Calculated properties

formula, space group, theory, result, experiment
MgHfZrAg, P4mm, r2SCAN meta-GGA, energy above hull 13 meV/atom; cohesive energy 4.26 eV/atom; states at Fermi level 0.36 per eV per atom; unenhanced Sommerfeld coefficient 3.40 mJ/(mol K²); density 7.95 g/cm³; formation energy with spin-orbit coupling -0.105 eV/atom, -
B1 neodymium phosphide (NdP), -, r2SCAN meta-GGA, energy above hull 0.0 meV/atom; states at Fermi level 0.08 per eV per atom; unenhanced Sommerfeld coefficient 0.38 mJ/(mol K²); density 5.65 g/cm³, density 5.94 g/cm³ (X-ray)